formula & symmetry & system & method & remark & formation energy [eV] \\
\hline
YAl & Pm-3m & neutral Al vacancy, 32-atom cell, Al-rich & MACE-MPA-0 (machine-learned potential) & - & 1.37 \\
Bi3SbS6 & P21/m & neutral S vacancy (V_S), S-rich & r²SCAN+D4 & - & 1.73 \\
Cd3HgZn3S7 & R3m & neutral Cd vacancy (V_Cd) (site 2 of 3), 42-atom supercell, referenced to the pure elements & r²SCAN & - & 3.93 \\
ordered Ba0.25Sr0.75S & P4/mmm & neutral S vacancy (V_S) (next to 6 Sr), 32-atom supercell, referenced to the pure elements & optPBE-vdW & doubtful: it includes the strain energy of another functional's geometry & 5.23 \\
Mg2Ag6Al & P42/mnm & neutral Mg vacancy, Mg-rich & r²SCAN & - & 1.21 \\
Sr2CaZn & P4/mmm & neutral Ca vacancy (V_Ca), Ca-rich & r²SCAN & - & 1.09 \\
defect stannite ZnGa2Se4 & I-42m & neutral Ga interstitial, 35-atom cell, from the pure elements & DFT-LDA & doubtful: it includes the strain energy of another functional's geometry & 1.85 \\
C9H17NO6 & P21 & neutral N vacancy (V_N), N-rich & r²SCAN+rVV10 & - & 2.93 \\
Sr6IrRh & Amm2 & neutral Sr vacancy (V_Sr) (site 2 of 4), 24-atom supercell, referenced to the pure elements & r²SCAN & - & 2.02 \\
Na3GaI4 & I4/mmm & neutral Na-on-Ga antisite, 32-atom cell, from the pure elements & GGA-PBEsol & - & -1.95 \\
CaPd3S4 & Pm-3n & neutral Pd vacancy (V_Pd), 32-atom supercell, referenced to the pure elements & DFT-LDA & doubtful: it includes the strain energy of another functional's geometry & 2.49 \\
ordered In0.875Ga0.125Sb & Pmm2 & neutral In vacancy (V_In) (site 1 of 5), 32-atom supercell, referenced to the pure elements & PET-MAD-S 1.6 (machine-learned potential) & - & 2.68 \\